First-principles data

Pd8Ge2Se (C2/m) was studied in r²SCAN, where its elastic constant C46 equals 8.6 GPa.
Ca2Mn2Si4O11(OH)4·2H2O (C2) was studied in r2SCAN+U and HSE06, where its elastic constant C44 equals 41.0 GPa, its elastic constant C55 equals 55.5 GPa, its elastic constant C66 equals 39.7 GPa, its elastic constant C15 equals -24.4 GPa, its elastic constant C25 equals -10.7 GPa and its elastic constant C35 equals -14.2 GPa.